Simulation summary

Task: estimate the PET-OMAD-S (machine-learned potential) result for trigonal NaLi₅Sb₂ (P3m1).
Answer: unit-cell volume (8 atoms) 166.6 Å³

Task: estimate the r2SCAN+rVV10 result for monoclinic LaAsP₄ (P2₁/m).
Answer: unit-cell volume 272.0 Å³ and number of formula units Z 2

Q: What does DFT (r2SCAN) give for triclinic PbAuO₂ (P1̄)?
A: The unit-cell volume (8 atoms) is 138.6 Å³.

Q: What does r2SCAN+rVV10 give for tetragonal TlCu₂Se₂ (I4/mmm)?
A: The unit-cell volume (10 atoms) is 206.7 Å³.

Task: estimate the r2SCAN0 result for tetragonal URu₂Si₂ (I4/mmm).
Answer: unit-cell volume 164.8 Å³ and number of atoms in the cell 10

Q: What does SCAN give for monoclinic GeC₃O₈ (C2)?
A: The unit-cell volume is 209.9 Å³ and the number of atoms in the cell is 24.

Task: estimate the BLYP result for orthorhombic SmCrO₃ (Pnma).
Answer: unit-cell volume (Z = 4) 238.0 Å³ and volume per atom 11.90 Å³

Q: What does LAK give for tetragonal CdGeN₂ (I4̄m2)?
A: The unit-cell volume (Z = 2) is 172.3 Å³.

Q: What does PET-OMat-S+D3(BJ) (machine-learned potential) give for monoclinic BaIn₂TeSe₃ (C2)?
A: The unit-cell volume is 453.5 Å³ and the number of atoms in the cell is 14.

Task: estimate the SevenNet-0 (machine-learned potential) result for Ca3PbF8 (Pm-3m).
Answer: unit-cell volume (Z = 1) 178.3 Å³

Task: estimate the DFT (PBE) result for rhombohedral TaSeS (R3m).
Answer: unit-cell volume (hexagonal axes, 9 atoms) 211.5 Å³

Q: What does WC give for monoclinic CaCd₂S₃ (C2/m)?
A: The unit-cell volume (Z = 4) is 496.5 Å³.

Q: What does DFT (r2SCAN) give for Y2Zn3 (Cmcm)?
A: The unit-cell volume is 428.6 Å³ and the number of atoms in the cell is 20.

Task: estimate the DFT (r2SCAN) result for cubic CsGe (P4̄3n).
Answer: unit-cell volume 2605 Å³ and number of atoms in the cell 64

Task: estimate the MS2 result for cubic CsSnCl3 (Pm-3m).
Answer: unit-cell volume (Z = 1) 171.3 Å³ and volume per atom 34.26 Å³

Q: What does SevenNet-l3i5 (machine-learned potential) give for rhombohedral CoNiSi₄ (R3̄m)?
A: The unit-cell volume (hexagonal axes) is 233.7 Å³ and the number of formula units Z is 3.

Q: What does DFT (PBEsol) give for Zn2GeO4 (I-42m)?
A: The unit-cell volume (Z = 2) is 182.9 Å³.

Q: What does DFT (PBE) give for orthorhombic CaRhIn (Pnma)?
A: The unit-cell volume is 268.2 Å³, the number of formula units Z is 4 and the volume per atom is 22.35 Å³.

Task: estimate the hybrid DFT (HSE06) result for L11 PdAg (R-3m).
Answer: unit-cell volume (hexagonal axes) 98.20 Å³ and number of formula units Z 3

Q: What does GFN1-xTB (tight binding) give for tetragonal InGa₂Al₂P₅ (I4̄m2)?
A: The unit-cell volume is 453.0 Å³, the number of atoms in the cell is 20 and the volume per atom is 22.65 Å³.

Q: What does PET-OMat-S (machine-learned potential) give for rhombohedral Hf₃Ti₂O₁₀ (R3̄m)?
A: The unit-cell volume (hexagonal axes) is 464.2 Å³ and the number of formula units Z is 3.

Task: estimate the SevenNet-l3i5 (machine-learned potential) result for tetragonal Hf₃TiO₈ (P4̄m2).
Answer: unit-cell volume 131.7 Å³ and number of formula units Z 1

Q: What does r2SCAN+rVV10 give for monoclinic TlGeCl₃ (P2₁/m)?
A: The unit-cell volume is 278.9 Å³ and the number of atoms in the cell is 10.

Task: estimate the SevenNet-0 (machine-learned potential) result for rhombohedral Mg₆ZnO₇ (R3̄m).
Answer: unit-cell volume (hexagonal axes, 42 atoms) 408.2 Å³

Q: What does PET-OMat-S (machine-learned potential) give for tetragonal ScAg₂Si₂ (I4/mmm)?
A: The unit-cell volume is 176.8 Å³, the number of atoms in the cell is 10 and the volume per atom is 17.68 Å³.

Task: estimate the DFT (r2SCAN) result for orthorhombic ZnSiAs₂ (Pna2₁).
Answer: unit-cell volume 344.0 Å³ and number of formula units Z 4

Task: estimate the GFN1-xTB (tight binding) result for orthorhombic SiC (Pmma) (remark: doubtful: it relaxed to a cell whose proportions differ from the given one's by over 8%).
Answer: unit-cell volume (4 atoms) 46.22 Å³

Q: What does DFT (PBEsol) give for wolframite-type NiMoO4 (P2/c) (remark: not the ground state)?
A: The unit-cell volume is 122.7 Å³ and the number of atoms in the cell is 12.

Task: estimate the DFT (PBE) result for rhombohedral Bi₄Sn₃GeO₁₄ (R3̄m).
Answer: unit-cell volume (hexagonal axes) 902.3 Å³, number of formula units Z 3 and volume per atom 13.67 Å³

Q: What does r2SCAN+rVV10 give for Cs4ThO4 (C2/m)?
A: The unit-cell volume is 447.5 Å³ and the number of atoms in the cell is 18.

Task: estimate the PET-OMat-S (machine-learned potential) result for CsRbTlBi (Imm2).
Answer: unit-cell volume 377.8 Å³, number of atoms in the cell 8 and volume per atom 47.23 Å³

Q: What does DFT (PBEsol) give for cubic Laves phase CaAl₂?
A: The unit-cell volume is 503.6 Å³, the number of atoms in the cell is 24 and the volume per atom is 20.98 Å³.